First-principles data

compound; symmetry; theory; result
orthorhombic chromium molybdate; -; r2SCAN+U; "stiffness matrix element C44 48.0 GPa; stiffness matrix element C55 27.3 GPa; stiffness matrix element C66 21.5 GPa"
Pr2AlGe6; C2/m; DFT-r2SCAN; stiffness matrix element C46 0.0 GPa
C10H6Cu2N4; C2/c; r2SCAN+rVV10; stiffness matrix element C46 -0.5 GPa
Y3RhPt2InSn2; Amm2; DFT-r2SCAN; "stiffness matrix element C11 135 GPa; stiffness matrix element C12 97.7 GPa; stiffness matrix element C13 96.7 GPa; stiffness matrix element C22 183 GPa; stiffness matrix element C23 72.0 GPa; stiffness matrix element C33 188 GPa"
TiV3O8; P1; r2SCAN+U; "stiffness matrix element C45 1.3 GPa; stiffness matrix element C46 1.3 GPa; stiffness matrix element C56 -4.9 GPa"
Sr2Pt2Sb; Immm; r2SCAN+rVV10; "stiffness matrix element C11 164 GPa; stiffness matrix element C12 66.7 GPa; stiffness matrix element C13 42.6 GPa; stiffness matrix element C22 158 GPa; stiffness matrix element C23 43.6 GPa; stiffness matrix element C33 124 GPa"
zinc oxide (ZnO); P63mc; DFT-r2SCAN; "stiffness matrix element C11 210 GPa; stiffness matrix element C12 132 GPa; stiffness matrix element C13 109 GPa; stiffness matrix element C33 231 GPa; stiffness matrix element C44 36.5 GPa"
ordered Ca3As1.5P0.5; P21/c; r2SCAN+rVV10; stiffness matrix element C46 -1.0 GPa